Calculated properties

At the r2SCAN+rVV10 level, the rubidium zinc indium bromide RbZnIn₂Br₅ [No. 140] shows a quadrupole coupling size (Zn) of 3.84 MHz, a highest NQR line (Zn) of 1.15 MHz, a field gradient Vzz (In) of -4.00 ×10²¹ V/m², a field gradient's asymmetry (In) of 0.57, a quadrupole coupling size (In) of 74.7 MHz and a highest NQR line (In) of 12.1 MHz.

At the r2SCAN+rVV10 level, the lead actinium sulfide PbAc₂S₄ [No. 122] shows a quadrupole coupling size (S) of 5.51 MHz and a highest NQR line (S) of 3.01 MHz.

According to DFT-r2SCAN, the Ba-Sr-Zn compound Ba₈Sr₂Zn [No. 71] has a quadrupole coupling size (Zn) of 12.3 MHz and a highest NQR line (Zn) of 3.40 MHz.

At the DFT-r2SCAN level, the Ca-Pt-Ga-Al compound CaPt₂GaAl [No. 119] shows a quadrupole coupling size (Al) of 1.82 MHz and a highest NQR line (Al) of 0.546 MHz.

At the r2SCAN+rVV10 level, C20H16ClNO [P-1] shows a quadrupole coupling size (N) of 5.30 MHz, a highest NQR line (N) of 4.28 MHz, a field gradient Vzz (Cl) of 34.8 ×10²¹ V/m², a field gradient's asymmetry (Cl) of 0.10, a quadrupole coupling size (Cl) of 68.7 MHz and a highest NQR line (Cl) of 34.4 MHz.

According to DFT-r2SCAN, As1 Ni5 Sb1 [No. 123] has a quadrupole coupling size (As) of 42.4 MHz and a highest NQR line (As) of 21.2 MHz.

According to DFT-r2SCAN, the calcium bismuth tantalum oxide CaBiTaO₆ [No. 163] has a quadrupole coupling size (Bi) of 103 MHz, a highest NQR line (Bi) of 17.2 MHz, a field gradient Vzz (Ta) of 9.78 ×10²¹ V/m², a field gradient's asymmetry (Ta) of 0.00, a quadrupole coupling size (Ta) of 750 MHz and a highest NQR line (Ta) of 161 MHz.

At the DFT-r2SCAN level, InNbO3 [R-3] shows a quadrupole coupling size (Nb) of 30.7 MHz, a highest NQR line (Nb) of 5.12 MHz, a field gradient Vzz (O) of 2.59 ×10²¹ V/m², a field gradient's asymmetry (O) of 0.34, a quadrupole coupling size (O) of 1.60 MHz and a highest NQR line (O) of 0.471 MHz.

According to DFT-r2SCAN, the lanthanum nickel rhodium germanide LaNiRhGe₂ [No. 129] has a quadrupole coupling size (Ni) of 6.34 MHz, a highest NQR line (Ni) of 3.17 MHz, a field gradient Vzz (Rh) of 0.50 ×10²¹ V/m² and a field gradient's asymmetry (Rh) of 0.00.

At the DFT-r2SCAN level, the Mg-Ta-Ir compound MgTaIr₂ [No. 47] shows a quadrupole coupling size (Ta) of 235 MHz and a highest NQR line (Ta) of 50.1 MHz.

At the r2SCAN+rVV10 level, Cs1 Cu1 La2 S3 Se1 [No. 63] shows a quadrupole coupling size (La) of 13.4 MHz, a highest NQR line (La) of 2.87 MHz, a field gradient Vzz (Cu) of -1.60 ×10²¹ V/m², a field gradient's asymmetry (Cu) of 0.10, a quadrupole coupling size (Cu) of 8.49 MHz and a highest NQR line (Cu) of 4.25 MHz.

At the DFT-r2SCAN level, the Ca-La-In compound CaLaIn₂ [No. 123] shows a quadrupole coupling size (La) of 33.5 MHz, a highest NQR line (La) of 7.17 MHz, a field gradient Vzz (In) of 4.35 ×10²¹ V/m², a field gradient's asymmetry (In) of 0.18, a quadrupole coupling size (In) of 81.2 MHz and a highest NQR line (In) of 13.5 MHz.

According to r2SCAN+rVV10, BeHBr [Cmc21] has a quadrupole coupling size (H) of 0.105 MHz, a highest NQR line (H) of 0.086 MHz, a field gradient Vzz (Br) of -23.0 ×10²¹ V/m², a field gradient's asymmetry (Br) of 0.72, a quadrupole coupling size (Br) of 172 MHz and a highest NQR line (Br) of 93.2 MHz.

According to DFT-r2SCAN, the Ca-Ru-Ga compound Ca₂RuGa₂ [No. 71] has a quadrupole coupling size (Ru) of 35.0 MHz, a highest NQR line (Ru) of 9.99 MHz, a field gradient Vzz (Ga) of -9.36 ×10²¹ V/m², a field gradient's asymmetry (Ga) of 0.19, a quadrupole coupling size (Ga) of 38.7 MHz and a highest NQR line (Ga) of 19.5 MHz.

At the DFT-r2SCAN level, LaMg5Ru2 [P42/ncm] shows a quadrupole coupling size (Ru) of 127 MHz and a highest NQR line (Ru) of 35.2 MHz.

According to r2SCAN+rVV10, CsGaBr3 [P21/c] has a quadrupole coupling size (Ga) of 38.1 MHz and a highest NQR line (Ga) of 19.1 MHz.

At the DFT-r2SCAN level, the rubidium copper cadmium oxide RbCuCdO₂ [No. 13] shows a quadrupole coupling size (Cu) of 53.0 MHz, a highest NQR line (Cu) of 26.6 MHz, a field gradient Vzz (Cd) of -9.08 ×10²¹ V/m², a field gradient's asymmetry (Cd) of 0.12, a field gradient Vzz (O) of -2.03 ×10²¹ V/m² and a field gradient's asymmetry (O) of 0.96.

At the DFT-r2SCAN level, the nickel indium sulfide NiInS₂ [No. 9] shows a quadrupole coupling size (In) of 30.1 MHz and a highest NQR line (In) of 4.63 MHz.

At the r2SCAN+rVV10 level, Ta4MoSe9S [R3m] shows a quadrupole coupling size (S) of 5.00 MHz and a highest NQR line (S) of 2.50 MHz.

At the DFT-r2SCAN level, Ba1 Ge1 P1 Pt3 [No. 63] shows a quadrupole coupling size (Ge) of 41.9 MHz, a highest NQR line (Ge) of 6.84 MHz, a field gradient Vzz (P) of -4.15 ×10²¹ V/m² and a field gradient's asymmetry (P) of 0.76.

According to DFT-r2SCAN, CaRuP [P4/nmm] has a quadrupole coupling size (Ru) of 38.7 MHz, a highest NQR line (Ru) of 11.6 MHz, a field gradient Vzz (P) of -1.14 ×10²¹ V/m² and a field gradient's asymmetry (P) of 0.00.

According to r2SCAN+rVV10, C20H16Br2CuN8O8 [P-1] has a quadrupole coupling size (Br) of 571 MHz and a highest NQR line (Br) of 290 MHz.

At the DFT-r2SCAN level, the sodium barium niobium oxide Na₂BaNb₂O₇ [No. 44] shows a quadrupole coupling size (Ba) of 11.9 MHz, a highest NQR line (Ba) of 6.14 MHz, a field gradient Vzz (Nb) of 11.1 ×10²¹ V/m², a field gradient's asymmetry (Nb) of 0.91, a quadrupole coupling size (Nb) of 85.5 MHz and a highest NQR line (Nb) of 13.3 MHz.

At the r2SCAN+U level, CrCl2 [Pnnm] shows a quadrupole coupling size (Cl) of 19.0 MHz and a highest NQR line (Cl) of 9.49 MHz.

At the DFT-r2SCAN level, C3 Hf6 N1 O2 [No. 12] shows a quadrupole coupling size (N) of 0.413 MHz and a highest NQR line (N) of 0.336 MHz.

According to DFT-r2SCAN, the chromium vanadium selenide Cr₂VSe₄ [No. 12] has a quadrupole coupling size (V) of 1.53 MHz and a highest NQR line (V) of 0.307 MHz.

At the DFT-r2SCAN level, the Ti-Ru-Bi compound Ti₄RuBi₂ [No. 140] shows a quadrupole coupling size (Ru) of 52.4 MHz, a highest NQR line (Ru) of 15.7 MHz, a field gradient Vzz (Bi) of 26.6 ×10²¹ V/m², a field gradient's asymmetry (Bi) of 0.33, a quadrupole coupling size (Bi) of 271 MHz and a highest NQR line (Bi) of 44.8 MHz.

At the r2SCAN+rVV10 level, RbKVSe2S [C2/m] shows a quadrupole coupling size (K) of 0.965 MHz, a highest NQR line (K) of 0.541 MHz, a field gradient Vzz (V) of 6.63 ×10²¹ V/m², a field gradient's asymmetry (V) of 0.41, a quadrupole coupling size (V) of 8.34 MHz and a highest NQR line (V) of 1.76 MHz.

According to DFT-r2SCAN, the yttrium gallium germanide Y₂GaGe [No. 11] has a quadrupole coupling size (Ge) of 23.8 MHz and a highest NQR line (Ge) of 3.95 MHz.

According to DFT-r2SCAN, CsSc(CO3)2 [C2/c] has a quadrupole coupling size (Sc) of 12.8 MHz, a highest NQR line (Sc) of 2.74 MHz, a field gradient Vzz (C) of 2.78 ×10²¹ V/m² and a field gradient's asymmetry (C) of 0.08.

At the r2SCAN+U level, NiTcO2 [C2/m] shows a quadrupole coupling size (Tc) of 72.3 MHz and a highest NQR line (Tc) of 12.0 MHz.

According to DFT-r2SCAN, O8 Rh1 S2 Tl1 [No. 12] has a quadrupole coupling size (S) of 4.30 MHz and a highest NQR line (S) of 2.17 MHz.